Simulation summary

Pd3CuAu2In6 [R-3, no. 148] by PBEsol → volume of the unit cell (hexagonal axes) 732.1 Å³, number of atoms in the cell 36
KLaTa2O6 [Fm-3m, no. 225] by SCAN → conventional cell volume 517.1 Å³, number of formula units Z 4
PbSi4C7 [P-6, no. 174] by GFN1-xTB (tight binding) → unit-cell volume 175.2 Å³, number of formula units Z 1
Mg2PbSe4 [I-42m, no. 121] by HSE06 → unit cell volume 416.3 Å³, number of atoms in the cell 14
BiSb5Te9 [P3m1, no. 156] by PET-OMAD-S+D3(BJ) (machine-learned potential) → unit cell volume (15 atoms) 448.8 Å³, volume per atom 29.92 Å³
silver metaborate (AgBO2) [C2/c, no. 15] by r2SCAN → unit cell volume 195.2 Å³, number of formula units Z 4, volume per atom 12.20 Å³
Cs2RbBr3 [I4/mmm, no. 139] by PBE → volume of the conventional unit cell (Z = 2) 578.4 Å³
MgCdZn2O4 [P3m1] by PBE → unit cell volume 106.9 Å³, number of formula units Z 1
Na2MgSn [P6_3/mmc, no. 194] by r2SCAN → unit cell volume 220.5 Å³, number of atoms in the cell 8
Co2AuCuSn4 [P-3m1, no. 164] by SG4 → unit-cell volume 144.4 Å³, number of formula units Z 1
Ca3Ac2Sn3 [P6_3/mcm, no. 193] by r²SCAN+rVV10 → volume of the conventional unit cell (16 atoms) 579.5 Å³
WMoSe3Te [P3m1] by r²SCAN+D3(BJ) → unit-cell volume (12 atoms) 259.7 Å³
ZnSc3N2 [P6_3/mmc, no. 194] by r2SCAN → cell volume (Z = 2) 171.6 Å³
half-Heusler LiCaP by LDA → unit-cell volume (12 atoms) 257.6 Å³, volume per atom 21.47 Å³
Mg3ZnS4 [R-3m, no. 166] by PBEsol → cell volume (hexagonal axes) 407.5 Å³, number of atoms in the cell 24, volume per atom 16.98 Å³
magnesium indium selenide (MgIn2Se4) [I422, no. 97] by optB88-vdW → cell volume 384.6 Å³, number of atoms in the cell 14
ScAlN2 [P3m1, no. 156] by r2SCAN → unit-cell volume 49.61 Å³, number of formula units Z 1
MnPd2Zn [Pmma] by r2SCAN → cell volume (8 atoms) 116.6 Å³
SrRu2O6 [P6_3/mcm, no. 193] by r2SCAN → cell volume (Z = 2) 248.6 Å³
Mo6SbAs [Pm-3, no. 200] by LDA → unit cell volume 122.0 Å³, number of formula units Z 1
Zr6Ta2NbC2N7 [R-3m] by r2SCAN → cell volume V (hexagonal axes, 54 atoms) 630.7 Å³
Sr2(AsO4)Br [Pbcm, no. 57] by r2SCAN → volume of the conventional unit cell 568.6 Å³, number of formula units Z 4, volume per atom 17.77 Å³
MoTa2W3 [Cmm2, no. 35] by HSE06 → volume of the conventional unit cell 196.7 Å³, number of formula units Z 2, volume per atom 16.39 Å³
In2As [P-3m1, no. 164] by r²SCAN+rVV10 → unit cell volume 74.67 Å³, number of atoms in the cell 3, volume per atom 24.89 Å³